{"compound": "CsMnCl3·2H2O", "space_group": "Pcca", "method": "r2SCAN+U", "phonon cutoff frequency [cm⁻¹]": 3563, "zone-center wavenumber νLO of the highest longitudinal mode [cm⁻¹]": 3563, "average phonon frequency [cm⁻¹]": 728, "first-moment Debye temperature [K]": 1396, "widest phononic band gap [cm⁻¹]": 1813, "zero-point energy [meV per atom]": 135.3}
{"compound": "PbZr3O8", "space_group": "I-42m", "method": "DFT (r2SCAN)", "phonon cutoff frequency [cm⁻¹]": 704, "zone-center wavenumber νLO of the highest longitudinal mode [cm⁻¹]": 702, "average phonon frequency [cm⁻¹]": 347, "first-moment Debye temperature [K]": 666, "widest phononic band gap [cm⁻¹]": 0, "zero-point energy [meV per atom]": 64.6}
{"compound": "SrMgCo(PO4)2", "space_group": "P-1", "method": "r2SCAN+U", "phonon cutoff frequency [cm⁻¹]": 1164, "zone-center wavenumber νLO of the highest longitudinal mode [cm⁻¹]": 1164, "average phonon frequency [cm⁻¹]": 460, "first-moment Debye temperature [K]": 883, "widest phononic band gap [cm⁻¹]": 263, "zero-point energy [meV per atom]": 85.6}
{"compound": "Cs2NaMnF6", "space_group": "I4/mmm", "method": "r2SCAN+U", "phonon cutoff frequency [cm⁻¹]": 574, "zone-center wavenumber νLO of the highest longitudinal mode [cm⁻¹]": 574, "average phonon frequency [cm⁻¹]": 210, "first-moment Debye temperature [K]": 403, "widest phononic band gap [cm⁻¹]": 117, "zero-point energy [meV per atom]": 39.0}
{"compound": "RbYbO2", "space_group": "R-3m", "method": "DFT (r2SCAN)", "phonon cutoff frequency [cm⁻¹]": 499, "zone-center wavenumber νLO of the highest longitudinal mode [cm⁻¹]": 489, "average phonon frequency [cm⁻¹]": 239, "first-moment Debye temperature [K]": 458, "widest phononic band gap [cm⁻¹]": 58, "zero-point energy [meV per atom]": 44.4}
{"compound": "SrSnS3", "space_group": "Pnma", "method": "DFT (r2SCAN)", "phonon cutoff frequency [cm⁻¹]": 343, "zone-center wavenumber νLO of the highest longitudinal mode [cm⁻¹]": 343, "average phonon frequency [cm⁻¹]": 184, "first-moment Debye temperature [K]": 353, "widest phononic band gap [cm⁻¹]": 7, "zero-point energy [meV per atom]": 34.2}
{"compound": "FeNbF6", "space_group": "P-1", "method": "r2SCAN+U", "phonon cutoff frequency [cm⁻¹]": 668, "zone-center wavenumber νLO of the highest longitudinal mode [cm⁻¹]": 668, "average phonon frequency [cm⁻¹]": 261, "first-moment Debye temperature [K]": 501, "widest phononic band gap [cm⁻¹]": 61, "zero-point energy [meV per atom]": 48.6}
{"compound": "KYP4O12 (potassium yttrium polyphosphate)", "space_group": "C2/c", "method": "DFT (r2SCAN)", "phonon cutoff frequency [cm⁻¹]": 1356, "average phonon frequency [cm⁻¹]": 511, "first-moment Debye temperature [K]": 980, "widest phononic band gap [cm⁻¹]": 99, "zero-point energy [meV per atom]": 95.0, "gravimetric heat capacity at constant volume (298 K) [J/(g K)]": 0.648}
{"compound": "HfSnO4", "space_group": "I41md", "method": "DFT (r2SCAN)", "phonon cutoff frequency [cm⁻¹]": 788, "average phonon frequency [cm⁻¹]": 363, "first-moment Debye temperature [K]": 696, "widest phononic band gap [cm⁻¹]": 16, "zero-point energy [meV per atom]": 67.4, "gravimetric heat capacity at constant volume (298 K) [J/(g K)]": 0.314}
{"compound": "TiRuRhAl", "space_group": "F-43m", "method": "DFT (r2SCAN)", "remark": "may be too low, without LO-TO splitting", "phonon cutoff frequency [cm⁻¹]": 416}
{"compound": "ZnMn2O4 (zinc manganite)", "space_group": "I41/amd", "method": "r2SCAN+U", "phonon cutoff frequency [cm⁻¹]": 702, "zone-center wavenumber νLO of the highest longitudinal mode [cm⁻¹]": 691, "average phonon frequency [cm⁻¹]": 364, "first-moment Debye temperature [K]": 698, "widest phononic band gap [cm⁻¹]": 0, "zero-point energy [meV per atom]": 67.6}
{"compound": "V2SiO4", "space_group": "Fd-3m", "method": "r2SCAN+U", "phonon cutoff frequency [cm⁻¹]": 944, "zone-center wavenumber νLO of the highest longitudinal mode [cm⁻¹]": 933, "average phonon frequency [cm⁻¹]": 450, "first-moment Debye temperature [K]": 863, "widest phononic band gap [cm⁻¹]": 226, "zero-point energy [meV per atom]": 83.7}
{"compound": "Cu2Te2O5Br2", "space_group": "P-4", "method": "DFT (r2SCAN)", "phonon cutoff frequency [cm⁻¹]": 768, "zone-center wavenumber νLO of the highest longitudinal mode [cm⁻¹]": 762, "average phonon frequency [cm⁻¹]": 277, "first-moment Debye temperature [K]": 531, "widest phononic band gap [cm⁻¹]": 97, "zero-point energy [meV per atom]": 51.5}